We ran r2SCAN+rVV10 on CrIrTe4 [C2/m] and found that its Cr 3d projected DOS at the Fermi level (states/eV per Cr atom) is 0.27, its Ir 5d projected DOS at the Fermi level (states/eV per Ir atom) is 0.56, its Te 5s projected DOS at the Fermi level (states/eV per Te atom) is 0.013 and its Te 5p projected DOS at the Fermi level (states/eV per Te atom) is 0.53.
We ran DFT (r2SCAN) on Pt5InAs [P4/mmm] and found that its elastic constant C11 is 280 GPa, its elastic constant C12 is 192 GPa, its elastic constant C13 is 163 GPa, its elastic constant C33 is 296 GPa, its elastic constant C44 is 64.2 GPa and its elastic constant C66 is 100 GPa.
When amorphous Ge38Ga19Se43 is calculated with r2SCAN+rVV10 (remark: a learned potential made the glass; its conductivities tend to be high), the Cahill-Pohl minimum thermal conductivity at room temperature is 0.44 W/m·K, the Cahill–Pohl κ_min in the high-temperature limit is 0.45 W/m·K, the longitudinal sound speed c_L is 3.29 km s⁻¹ and the shear wave speed is 1.84 km s⁻¹.
When holes in the valence band of Sr3CaS4 [Cmmm] is calculated with r2SCAN with spin–orbit coupling, the Seebeck coefficient at 900 K and a carrier concentration of 1e+18 cm⁻³ is 727 μV K⁻¹, the Seebeck coefficient at 900 K and a carrier concentration of 1e+19 cm⁻³ is 529 μV K⁻¹, the Seebeck coefficient at 900 K and a carrier concentration of 1e+20 cm⁻³ is 335 μV K⁻¹ and the Seebeck coefficient at 900 K and a carrier concentration of 1e+21 cm⁻³ is 160 μV K⁻¹.
We ran r2SCAN+rVV10 on K2Cr2UTe6 [C2/m] and found that its ΔE_hull is 32 meV per atom, its atomisation energy per atom is 3.61 eV/atom, its calculated density is 5.39 g/cm³ and its formation energy with SOC is -0.842 eV/atom.
When the N_{O} defect in BaSr2O3 [Immm] (4j site at (0.5, 0, 0.18)) is calculated with r2SCAN with HSE06 band edges, the ZPL for capture of a valence-band hole (initial charge state -1) is 2.24 eV, the lattice reorganization energy λ (h⁺ capture, initial q = -1) is 0.82 eV, the average phonon energy ⟨ħω⟩ for hole trapping at a defect of charge -1 is 37 meV, the lower-bound Huang-Rhys factor for capture of a hole by the defect with charge -1 is 22.0, the classical barrier for nonradiative hole capture in charge state -1 is 0.61 eV and the peak emission energy E_em for hole capture at charge -1 (if radiative) is 1.41 eV.
We ran DFT (LDA) on MgVN2 [R-3m] and found that its volume per atom is 9 Å^3/atom.
We ran MACE-MPA-0 (machine-learned potential) on SrScAu2Ga2 [P-3m1] and found that its G_VRH is 30.97 GPa, its Young's modulus (Voigt–Reuss–Hill average) is 79.44 GPa, its c11 is 132.0 GPa, its c12 is 61.81 GPa, its c13 is 29.56 GPa and its c33 is 76.37 GPa.
We ran DFT (r2SCAN) on the neutral Pt_{Rh} defect in Rh4Pt [I4/m] (cell size N_atoms = 30) and found that its average DOS within approximately ±0.4 eV of the Fermi level is 1.434 states/eV per atom.
When ZnS [P63mc] (+3% equibiaxial strain in (0001), other strain components zero) is calculated with vdW-DF-cx, the theoretical minimum direct energy gap is 1.966 eV. Experimentally, unstrained ZnS (zincblende, F-43m) has a band gap of 3.7 eV (300 K).
We ran DFT (r2SCAN) on Mn2ZnAl [P4/mmm] and found that its volume per atom is 14 Å^3/atom.
When RuIrF6 [P312] (at 600 K) is calculated with DFT (r2SCAN), the phonon frequency at 50% of cumulative κ_lat (grain size 100 nm) is 70 cm-1 and the phonon frequency at 90% of cumulative κ_lat (grain size 100 nm) is 152 cm-1.